Na2Se2O7 (space group Pnma), (201) surface
functional: r2SCAN meta-GGA
surface energy: 0.2 J/m2